Compound & Symmetry & Theory & Linear birefringence & Refractive index (RI) & expt. \\
\hline
monoclinic Zn$_2$Rb$_2$O$_3$ & P2$_1$/c & r2SCAN, of the electrons alone, at long wavelengths & 0.021 & 1.940 & - \\
ferroelectric lithium niobate & - & r2SCAN, of the electrons alone, at long wavelengths & 0.060 & 2.213 & size of the birefringence 0.0898 (single crystal, at 650 nm), refractive index 2.3 (at 515 nm) \\
triclinic W$_3$Bi$_{17}$O$_{34}$ & P1 & HSE06, on the structure from r2SCAN+U+rVV10, of the electrons alone, at long wavelengths & 0.079 & 2.331 & - \\